Within r²SCAN+rVV10, KMn4AsSe3 (space group Amm2) is found to have a cell volume V of 472.9 Å³ and a number of atoms in the cell of 18.
In (space group Im-3m) was studied in r²SCAN+D3(BJ), where its cell volume V equals 51.81 Å³ and its number of atoms in the cell equals 2.
D024 TiPt3 (space group P63/mmc) was studied in r2SCAN meta-GGA, where its cell volume V (Z = 4) equals 241.2 Å³.
Within revPBE, tantalum carbide (space group P63/mmc, hexagonal) is found to have a cell volume V (Z = 2) of 53.36 Å³.
Within r2SCAN meta-GGA, CuAl3 (space group Pm-3m, cubic) is found to have a cell volume V (4 atoms) of 58.77 Å³.
Within PET-MAD-S 1.6 (machine-learned potential), Sn6GeSi9 (space group R3m) is found to have a cell volume V (hexagonal axes, 48 atoms) of 1226 Å³ and a volume per atom of 25.53 Å³.
chalcopyrite copper iron sulfide was studied in DFT-LDA, where its cell volume V (Z = 4) equals 254.1 Å³ and its volume per atom equals 15.88 Å³.
Within r²SCAN+U, Mn(BF4)F (space group Cmc21) is found to have a cell volume V (Z = 4) of 415.5 Å³.
Within r2SCAN meta-GGA, RaMg2As2O8 (space group R-3, rhombohedral) is found to have a cell volume V (hexagonal axes, Z = 3) of 527.3 Å³.
Cd5I8 (space group P2/m, monoclinic) was studied in r²SCAN+rVV10, where its cell volume V (13 atoms) equals 487.5 Å³ and its volume per atom equals 37.50 Å³.
Within DFT-LDA, HgLiRb2F6 (space group Fm-3m, cubic) is found to have a cell volume V (Z = 4) of 563.9 Å³.
Within GGA-PBE, H3B7O9 (space group R3) is found to have a cell volume V (hexagonal axes) of 1519 Å³ and a number of atoms in the cell of 57.
Within r²SCAN+rVV10, indium(III) telluride (space group P21/c, monoclinic) is found to have a cell volume V of 731.0 Å³ and a number of atoms in the cell of 20.
Ni3AlBe2 (space group P-3m1, trigonal) was studied in SevenNet-0 (machine-learned potential), where its cell volume V (Z = 1) equals 60.06 Å³ and its volume per atom equals 10.01 Å³.
Within HSE06 hybrid DFT, TaSb (space group P213, cubic) is found to have a cell volume V (8 atoms) of 157.2 Å³.
ZrIn2Cl6 (space group R-3, rhombohedral) was studied in rev-vdW-DF2, where its cell volume V (hexagonal axes, 27 atoms) equals 745.8 Å³.
Within r2SCAN meta-GGA, Al4ZnAs4Se (space group R3m, rhombohedral) is found to have a cell volume V (hexagonal axes, Z = 3) of 685.5 Å³.
YMgCu2Si2 (space group P-3m1) was studied in r2SCAN meta-GGA, where its cell volume V (6 atoms) equals 98.58 Å³.
Within SevenNet-l3i5 (machine-learned potential), Ta2Ba2O7 (space group Imma, orthorhombic) is found to have a cell volume V (Z = 4) of 674.2 Å³.
Within r²SCAN+D3(BJ), C4H8N2Te4 (space group C2/m, monoclinic) is found to have a cell volume V (36 atoms) of 571.7 Å³.
Within PET-OMat-S (machine-learned potential), AgAl (space group I41/amd) is found to have a cell volume V of 135.5 Å³, a number of formula units Z of 4 and a volume per atom of 16.93 Å³.
CdCoO3 (space group Pnma, orthorhombic) was studied in GGA-PBE, where its cell volume V (Z = 4) equals 207.3 Å³.
NiBa2F6 (space group P-3m1, trigonal) was studied in r2SCAN meta-GGA, where its cell volume V (9 atoms) equals 128.7 Å³.
SnPb7Te8 (space group Fm-3m, cubic) was studied in r²SCAN0, where its cell volume V (64 atoms) equals 2186 Å³ and its volume per atom equals 34.16 Å³.